formula, symmetry, functional, result
CaNb2O6, Pbcn, DFT (PBE), unit-cell volume (36 atoms) 468.0 Å³
AuCu5P, "P4/mmm, no. 123", DFT (r2SCAN), unit-cell volume 92.90 Å³; number of atoms in the cell 7
IrCuAl3, "P3m1, no. 156", PET-OMat-S (machine-learned potential), unit-cell volume (Z = 1) 77.76 Å³
La5GaSe4, I4/m, MACE-MPA-0 (machine-learned potential), unit-cell volume 580.4 Å³; number of atoms in the cell 20
AsTeCl, P3m1, r²SCAN+D4, unit-cell volume 80.88 Å³; number of formula units Z 1
LiAlTiO4, "Imma, no. 74", DFT (r2SCAN), unit-cell volume (Z = 4) 273.0 Å³
KBa4Bi3O, "I4/mcm, no. 140", r²SCANh, unit-cell volume 1378 Å³; number of atoms in the cell 36
HfSnSe3, R3m, rev-vdW-DF2, "unit-cell volume (hexagonal axes, Z = 3) 400.8 Å³; volume per atom 26.72 Å³"
AgGaP2S6, "P-31c, no. 163", r²SCAN+rVV10, unit-cell volume 409.4 Å³; number of atoms in the cell 20
ThP2O7, "R-3, no. 148", r²SCAN+rVV10, unit-cell volume (hexagonal axes) 564.6 Å³; number of formula units Z 3
PtCu2, "P-3m1, no. 164", DFT (r2SCAN), unit-cell volume 39.03 Å³; number of atoms in the cell 3
PtPd3Ge4, "Cmc2_1, no. 36", PET-OMat-S (machine-learned potential), unit-cell volume 534.2 Å³; number of formula units Z 4; volume per atom 16.69 Å³